According to r2SCAN, Te in Pm-3m has a cell volume (1 atom) of 32.44 Å³ and a volume per atom of 32.44 Å³.

According to PET-OMat-S+D3(BJ) (machine-learned potential), C$_{4}$H$_{3}$F$_{2}$N in Pbca has a unit cell volume (80 atoms) of 885.0 Å³.

According to r2SCAN, HfV$_{2}$NiSi$_{2}$ in R-3m has a unit cell volume (hexagonal axes) of 293.6 Å³ and a number of atoms in the cell of 18.

At the HSE06 level, In$_{3}$BiPt in Cm shows a volume of the conventional unit cell of 266.6 Å³ and a number of atoms in the cell of 10.

At the PW91 level, Y2InAlN4 in P3m1 shows a unit cell volume (8 atoms) of 126.1 Å³.

At the r2SCAN+rVV10 level, MgSnI$_{4}$ in C2/m shows a volume of the conventional unit cell of 454.1 Å³ and a number of atoms in the cell of 12.

At the r2SCAN level, TbReB$_{4}$ in Pbam shows a cell volume V of 249.4 Å³ and a number of atoms in the cell of 24.

At the SevenNet-0 (machine-learned potential) level, Zn$_{2}$InAl$_{3}$O$_{8}$ in R-3m shows a unit cell volume (hexagonal axes, 42 atoms) of 446.4 Å³.

According to r2SCAN, Bi$_{2}$Pt$_{2}$O$_{7}$ pyrochlore has a cell volume (88 atoms) of 1133 Å³.

According to SevenNet-l3i5 (machine-learned potential), YTeF in P4/nmm (remark: doubtful: it relaxed to a cell whose proportions differ from the given one's by over 8%) has a cell volume V (Z = 2) of 143.7 Å³.

According to LDA, ZnMoO$_{4}$ in I4$_{1}$/a (remark: doubtful: it relaxed to a cell whose proportions differ from the given one's by over 8%) has a volume of the conventional unit cell of 247.3 Å³ and a number of atoms in the cell of 24.

According to r2SCAN, Ti$_{3}$Mo$_{2}$ in R-3m has a unit cell volume (hexagonal axes) of 243.0 Å³ and a number of formula units Z of 3.

According to PET-OMat-S (machine-learned potential), ZrMoTe$_{8}$ in P422 has a cell volume V (Z = 1) of 305.2 Å³.

At the PBEsol level, SrCa2WN4 in Pmn21 shows a cell volume V (16 atoms) of 274.8 Å³.

At the PBEsol level, MgZnO2 in P-4m2 shows a cell volume of 47.27 Å³ and a number of atoms in the cell of 4.

According to PBE, La$_{2}$Pt$_{3}$Al in R-3m has a cell volume V (hexagonal axes) of 364.7 Å³ and a number of formula units Z of 3.

At the r2SCAN level, B2 HfCo in Pm-3m shows a unit-cell volume of 31.82 Å³ and a number of formula units Z of 1.

According to r2SCAN, Zr$_{3}$CoPtNiAl$_{3}$ in P-6 has a conventional cell volume of 147.2 Å³ and a number of formula units Z of 1.

According to PBEsol, Ta2Nb3CN4 in Cm has a cell volume V of 214.8 Å³ and a number of atoms in the cell of 20.

According to PET-MAD-S 1.6 (machine-learned potential), Na$_{3}$ScF$_{2}$Cl$_{4}$ in I4/mmm has a unit cell volume of 592.9 Å³, a number of atoms in the cell of 20 and a volume per atom of 29.65 Å³.

According to PBEsol, Al$_{2}$GaP$_{3}$ in Imm2 has a unit cell volume (12 atoms) of 244.2 Å³.

According to r2SCAN+U, hexagonal TlNiF3 in P63/mmc has a unit cell volume (30 atoms) of 425.7 Å³.

According to PET-OMat-S (machine-learned potential), Sr$_{3}$PbH$_{2}$ in Cmcm has a unit-cell volume (Z = 4) of 668.4 Å³ and a volume per atom of 27.85 Å³.

At the r2SCAN level, Ca2BiO4 in Pbam shows a volume of the unit cell (Z = 2) of 200.2 Å³.

According to PET-OMat-S (machine-learned potential), Ni$_{4}$MnGe$_{3}$ in Im-3m (remark: not the ground state) has a unit-cell volume of 200.8 Å³ and a number of formula units Z of 2.

At the PET-MAD-S 1.6 (machine-learned potential) level, Al$_{5}$NAs$_{4}$ in Cm shows a cell volume V (20 atoms) of 394.5 Å³ and a volume per atom of 19.73 Å³.

At the PBEsol level, Sr$_{2}$LuAsO$_{6}$ in C2/m shows a unit cell volume of 252.1 Å³ and a number of atoms in the cell of 20.

At the PBE level, Ge$_{5}$SnN$_{8}$ in Pm shows a conventional cell volume of 187.8 Å³, a number of formula units Z of 1 and a volume per atom of 13.41 Å³.

According to rVV10, C7H8S in P21 has a volume of the unit cell of 324.8 Å³ and a number of atoms in the cell of 32.

According to PET-OMat-S (machine-learned potential), SrCaSn$_{2}$Te$_{2}$S$_{2}$ in P2/m has a unit cell volume of 245.5 Å³ and a number of formula units Z of 1.

At the r2SCAN level, LiNbO2 in P63/mmc shows a unit-cell volume (8 atoms) of 76.16 Å³ and a volume per atom of 9.520 Å³.

At the HSE06 level, K$_{2}$SrCr$_{2}$O$_{8}$ in R-3m shows a volume of the conventional unit cell (hexagonal axes) of 594.5 Å³ and a number of atoms in the cell of 39.